Simulation summary

| compound | space group | method | result |
|---|---|---|---|
| M'-LuTaO$_4$ | P2/c, No. 13 | DFT (r2SCAN) | average volume of lutetium atoms by Bader partitioning 11.4 Å^3; average volume of tantalum atoms by Bader partitioning 9.3 Å^3; average volume of oxygen atoms by Bader partitioning 12.7 Å^3 |
| Ni$_3$Ga$_7$ | Im$\bar{3}$m, No. 229 | DFT (r2SCAN) | highest phonon energy ħω_max 38 meV |